Computed values

- ringwoodite (Mg2SiO4): r2SCAN unit cell volume 523.9 Å³, number of formula units Z 8, volume per atom 9.355 Å³
- Au (space group Fm-3m): PBE+D3 unit cell volume 69.04 Å³, number of atoms in the cell 4, volume per atom 17.26 Å³
- cubic Si3P4 (space group #227): LDA unit-cell volume 928.5 Å³, number of formula units Z 8
- güggenite (MgCu2O3): PBEsol unit cell volume 119.1 Å³, number of formula units Z 2
- tetragonal TiTaNb2Ge2 (titanium tantalum niobium germanide) (space group #99): r2SCAN+rVV10 unit cell volume (6 atoms) 101.2 Å³
- La2YNi3Sn3 (space group C2/m): r2SCAN cell volume (Z = 4) 810.0 Å³, volume per atom 22.50 Å³
- VZr2Se3S3 (space group P1): r2SCAN+D3(BJ) cell volume 203.1 Å³, number of formula units Z 1
- orthorhombic ScGeSi (space group #63): r2SCAN cell volume V (12 atoms) 211.4 Å³
- hexagonal TiCu2Be3 intermetallic (space group #191): PBEsol volume of the conventional unit cell 63.84 Å³, number of formula units Z 1
- Pd5Au2Cu (space group I4/mmm): HSE06 unit cell volume (16 atoms) 244.3 Å³
- BaSr2CaSb2O (space group I4mm): r2SCAN+rVV10 unit-cell volume (14 atoms) 431.2 Å³, volume per atom 30.80 Å³
- Co3Cu4 (space group R-3m): MEAM (force field) volume of the unit cell (hexagonal axes, Z = 3) 244.1 Å³, volume per atom 11.63 Å³
- monoclinic AuScO3 (gold scandium oxide) (space group #15): SevenNet-l3i5 (machine-learned potential) unit-cell volume 268.1 Å³, number of atoms in the cell 20
- rhombohedral Li4SrTe3 (lithium strontium telluride) (space group #166): PBE cell volume (hexagonal axes) 643.2 Å³, number of formula units Z 3
- zircon-type ZrSiO4: r2SCAN conventional cell volume (Z = 4) 262.8 Å³
- orthorhombic ScZr2Rh2PtIn3 (space group #38): LDA cell volume V (18 atoms) 327.1 Å³